DFT results

Within r2SCAN and r2SCAN+rVV10, Sr$_{2}$GeSe$_{2}$S$_{2}$ [Ama2] is found to have a highest infrared-active longitudinal optical mode frequency of 392 cm^-1.